DFT results

r2SCAN + SOC predicts that LaYCo8B2 in P6/mmm has a local orbital moment on La for spin quantisation along the c axis of -0.015 Bohr magnetons, a local orbital moment on Y for spin quantisation along the c axis of -0.005 Bohr magnetons, an orbital moment μL of La for spins parallel to the a axis of -0.009 Bohr magnetons and an orbital moment μL of Y for spins parallel to the a axis of -0.006 Bohr magnetons.

r2SCAN + SOC gives ZnGaCr4S8 in #216 an orbital moment μL of Cr for spins parallel to the a axis of -0.019 Bohr magnetons.

r2SCAN + SOC gives CrV3O8 in Cm a m_orb(Cr) for M ∥ b of -0.028 Bohr magnetons and a Cr orbital magnetic moment (spin quantization axis along [0.57 0 1]) of -0.026 Bohr magnetons.

r2SCAN + SOC predicts that V6Mn5Ge in #71 has an orbital moment μL of Ge for spins parallel to the a axis of -0.002 Bohr magnetons and a m_orb(Ge) for M ∥ b of -0.002 Bohr magnetons.

r2SCAN + SOC predicts that RbBe2CrF8 in #148 has a local orbital moment on Cr for spin quantisation along the c axis of -0.027 Bohr magnetons and an orbital moment μL of Cr for spins parallel to the a axis of -0.027 Bohr magnetons.

r2SCAN + SOC predicts that Ti3CoNi2 in #164 has a local orbital moment on Co for spin quantisation along the c axis of 0.045 Bohr magnetons and an orbital moment μL of Co for spins parallel to the a axis of 0.045 Bohr magnetons.

r2SCAN + SOC gives Nb4FeP in P4/mcc a local orbital moment on Fe for spin quantisation along the c axis of 0.056 Bohr magnetons, an orbital moment μL of Nb for spins parallel to the a axis of -0.004 Bohr magnetons and an orbital moment μL of Fe for spins parallel to the a axis of 0.045 Bohr magnetons.

r2SCAN + SOC gives TlFeW2O8 in #164 an orbital moment μL of Fe for spins parallel to the a axis of 0.003 Bohr magnetons.